DFT results

HfNbO4 in Pmn21; DFT (PBE); unit cell volume (Z = 2): 149.8 Å³; volume per atom: 12.48 Å³
LaAgGa in #44; r2SCAN meta-GGA; cell volume V (Z = 4): 282.8 Å³; volume per atom: 23.57 Å³
BaPtSb in #187; r2SCAN meta-GGA; volume of the unit cell (Z = 1): 89.58 Å³
BaCd2Cl6 in P-31m; r2SCAN+rVV10; volume of the unit cell (9 atoms): 261.4 Å³; volume per atom: 29.04 Å³
Be2Zn4S3Se3 in #8; PET-OMat-S (machine-learned potential); unit cell volume (24 atoms): 474.0 Å³; volume per atom: 19.75 Å³
ordered ZnS0.75Se0.25 in #160; Stillinger-Weber (force field); cell volume V (hexagonal axes): 494.4 Å³; number of atoms in the cell: 24
La2ScIn in P21/m; r2SCAN meta-GGA; unit cell volume (Z = 2): 246.6 Å³
Ca2TiSnO6 in #225; MACE-MPA-0 (machine-learned potential); volume of the conventional unit cell (Z = 4): 503.3 Å³
Cu2GaIn3 in #115; WC; unit cell volume: 116.4 Å³; number of formula units Z: 1
Zn2Cd2SeTe3 in #38; DFT (PBEsol); cell volume V: 470.7 Å³; number of formula units Z: 2
Ti3NbSi2 in #42; DFT (PBEsol); volume of the unit cell (24 atoms): 367.0 Å³; volume per atom: 15.29 Å³
In3GaAsPSb2 in #38; HSE06 hybrid DFT; cell volume: 471.5 Å³; number of atoms in the cell: 16
rock-salt InSb in Fm-3m; HSE06 hybrid DFT; cell volume: 223.8 Å³; number of formula units Z: 4; volume per atom: 27.98 Å³
LiAlSnSe4 in #74; r2SCAN meta-GGA; unit cell volume: 647.6 Å³; number of formula units Z: 4
CaCo2SiSb in #107; HSE06 hybrid DFT; unit cell volume (10 atoms): 167.7 Å³
Sc6ZrSnO2 in #8; MACE-MPA-0 (machine-learned potential); conventional cell volume (Z = 2): 373.1 Å³
Y3ScCu4 in #229; DFT (PBEsol); cell volume V (16 atoms): 307.9 Å³
Ca2PtCu3Al4 in P-4m2; r2SCAN meta-GGA; unit cell volume (10 atoms): 179.7 Å³
Ni10SnSiSe4 in Cmmm; rev-vdW-DF2; cell volume V: 472.7 Å³; number of formula units Z: 2
AuNiS2 in #166; HSE06 hybrid DFT; conventional cell volume (hexagonal axes, 12 atoms): 207.1 Å³; volume per atom: 17.25 Å³
Sr2ZrTiO6 in #12; r2SCAN+D3(BJ)-ATM; cell volume V (20 atoms): 256.5 Å³
tin(IV) fluoride in #139; optB86b-vdW; unit-cell volume: 134.0 Å³; number of atoms in the cell: 10; volume per atom: 13.40 Å³
Sc2GeSe in #166; HSE12; unit-cell volume (hexagonal axes): 250.5 Å³; number of formula units Z: 3
Au3In5Sn3Sb in #38; DFT (PBEsol); unit cell volume (Z = 2): 613.1 Å³; volume per atom: 25.55 Å³
Al3AsSb2 in #119; HSE06 hybrid DFT; unit cell volume (12 atoms): 325.2 Å³
IrCuAl in P3m1; AM05; volume of the unit cell (3 atoms): 40.10 Å³
Hf3CN2 in P-3m1; DFT-LDA; unit cell volume: 68.63 Å³; number of atoms in the cell: 6
CdAl4O7 in C2/c; DFT-LDA; unit cell volume (48 atoms): 572.9 Å³
BiTiWO6 in R3; r2SCAN meta-GGA; unit cell volume (hexagonal axes): 349.4 Å³; number of atoms in the cell: 27; volume per atom: 12.94 Å³
Ba3SnTe in Pnma; r2SCAN meta-GGA; unit cell volume: 983.2 Å³; number of formula units Z: 4
Si5Se5S in #8; DFT (PBEsol); cell volume V (Z = 2): 432.0 Å³
HfMoN in #156; r2SCAN meta-GGA; conventional cell volume: 41.07 Å³; number of atoms in the cell: 3